[DFT (PBEsol)] TlLi₂I₃ [#115], at 4 GPa: mean atomic volume = 28 Å^3/atom